DFT results

Zr3InN4 (#221) by PET-OMAD-S (machine-learned potential) → mean linear thermal expansivity at room temperature 7.184 10⁻⁶/K, thermodynamic Grüneisen parameter γ_th at room temperature 1.702, heat capacity at constant pressure (300 K) 163.92 J/(mol K), entropy (298.15 K) 165.52 J/(mol K)
RbK3Br4 (Pm-3m) by GGA-PBEsol → mean linear thermal expansivity at room temperature 40.04 10⁻⁶/K, thermodynamic Grüneisen parameter γ_th at room temperature 1.620, heat capacity at constant pressure (300 K) 208.16 J/(mol K), entropy (298.15 K) 399.84 J/(mol K)
NbV2B6 (#166) by GGA-PBEsol → mean linear thermal expansivity at room temperature 5.663 10⁻⁶/K, thermodynamic Grüneisen parameter γ_th at room temperature 1.576, heat capacity at constant pressure (300 K) 142.56 J/(mol K), entropy (298.15 K) 104.22 J/(mol K)
Co3OsAl4 (#229) by GGA-PBEsol → mean linear thermal expansivity at room temperature 8.347 10⁻⁶/K, thermodynamic Grüneisen parameter γ_th at room temperature 1.710, heat capacity at constant pressure (300 K) 177.52 J/(mol K), entropy (298.15 K) 183.76 J/(mol K)